Calculated properties

Al2GeO5 (space group No. 62) by DFT (PBEsol) -> volume of the conventional unit cell (32 atoms) 352.4 Å³
HfNb2Mo3 (space group Amm2) by r2SCAN+SOC -> volume of the conventional unit cell 206.4 Å³, number of atoms in the cell 12, volume per atom 17.20 Å³
InTl2Sc3Se6 (space group No. 12) by MS0 -> volume of the conventional unit cell 630.2 Å³, number of atoms in the cell 24
bcc Na by PET-OMAD-S (machine-learned potential) -> volume of the conventional unit cell (2 atoms) 72.48 Å³
V2BeO6 (space group No. 5) by r2SCAN+U -> volume of the conventional unit cell 250.9 Å³, number of formula units Z 2, volume per atom 13.94 Å³
AlBN2 (space group No. 187) by PBE+D3(BJ) -> volume of the conventional unit cell (4 atoms) 48.47 Å³
Si2GeC (space group No. 115) by GFN1-xTB (tight binding) -> volume of the conventional unit cell 65.22 Å³, number of formula units Z 1
Ag8CaSr3 (space group No. 8) by DFT (PBEsol) -> volume of the conventional unit cell 575.7 Å³, number of formula units Z 2
In5N4Sb (space group I-4) by PBEsol+D3(BJ) -> volume of the conventional unit cell (20 atoms) 362.7 Å³, volume per atom 18.13 Å³
Sn8CrPb7Te16 (space group No. 1) by HSEsol -> volume of the conventional unit cell (32 atoms) 1017 Å³
Zn3SiO5 (space group No. 160) by hybrid DFT (HSE06) -> volume of the conventional unit cell (hexagonal axes, 27 atoms) 394.2 Å³, volume per atom 14.60 Å³
In5CuS8 (space group No. 216) by r2SCAN+rVV10 -> volume of the conventional unit cell 1220 Å³, number of atoms in the cell 56
TiFe6Ge4Si2 (space group P6/mmm) by HSE12s (remark: doubtful: this method may have relaxed the cell to another structure than the given one) -> volume of the conventional unit cell 188.9 Å³, number of formula units Z 1, volume per atom 14.53 Å³
PdSn4P2 (space group P2/m) by r2SCAN+rVV10 -> volume of the conventional unit cell (Z = 1) 174.7 Å³, volume per atom 24.95 Å³
Pt2K4Se3S (space group No. 5) by r2SCAN+SOC -> volume of the conventional unit cell (20 atoms) 527.4 Å³
MgBeC (space group F-43m) by AFQMC -> volume of the conventional unit cell 119.4 Å³, number of atoms in the cell 12
BiAuLi2 (space group No. 63) by DFT (r2SCAN) -> volume of the conventional unit cell (Z = 4) 337.4 Å³
ZnPbTe2 (space group No. 166) by DFT (PBEsol) -> volume of the conventional unit cell (hexagonal axes) 331.5 Å³, number of atoms in the cell 12
CrB-type ZrAl (space group Cmcm) by r2SCAN+rVV10 -> volume of the conventional unit cell (8 atoms) 156.1 Å³
B2 PbSe by hybrid DFT (HSE06) -> volume of the conventional unit cell 52.74 Å³, number of formula units Z 1
LaSc3As4 (space group Pm-3m) by PET-OMAD-S (machine-learned potential) -> volume of the conventional unit cell 179.9 Å³, number of atoms in the cell 8
Sn2CdZnO4 (space group Cm) by DFT (r2SCAN) -> volume of the conventional unit cell 280.1 Å³, number of formula units Z 2, volume per atom 17.51 Å³
Co3FeTb2 (space group No. 166) by DFT (r2SCAN) -> volume of the conventional unit cell (hexagonal axes) 280.8 Å³, number of atoms in the cell 18
Fe5Si (space group No. 65) by DFT (r2SCAN) (remark: doubtful: it relaxed to a cell whose proportions differ from the given one's by over 8%) -> volume of the conventional unit cell (12 atoms) 138.5 Å³, volume per atom 11.54 Å³
ScZrTa2N4 (space group P-3m1) by DFT (r2SCAN) -> volume of the conventional unit cell 87.92 Å³, number of formula units Z 1
FeCo5 (space group P-62m) by DFT (PBEsol) -> volume of the conventional unit cell 63.04 Å³, number of atoms in the cell 6
PtWTi2 (space group No. 225) by MS-B86bl -> volume of the conventional unit cell (Z = 4) 246.2 Å³
HfC (space group No. 186) by DFT (PBEsol) -> volume of the conventional unit cell 248.1 Å³, number of atoms in the cell 16
Cu3PtLa4 (space group No. 25) by DFT (r2SCAN) -> volume of the conventional unit cell 201.8 Å³, number of atoms in the cell 8
IrLaCa2Ba (space group No. 123) by r2SCAN+rVV10 -> volume of the conventional unit cell 185.3 Å³, number of atoms in the cell 5, volume per atom 37.06 Å³
MgCa2Se3 (space group No. 71) by DFT (r2SCAN) -> volume of the conventional unit cell (Z = 2) 292.1 Å³, volume per atom 24.34 Å³
InScYN3 (space group No. 65) by DFT (PBEsol) -> volume of the conventional unit cell (24 atoms) 309.9 Å³